{"compound": "TiRh", "space_group": "P4/mmm", "system": "+1.5% uniaxial strain along [001]", "method": "rSCAN", "mean Fermi velocity [10⁵ m/s]": 3.607}